Compound  Symmetry  Functional  Unit cell volume (44 atoms) [Å³]
Ba3Ga2O6  C2/c  r²SCAN  738.8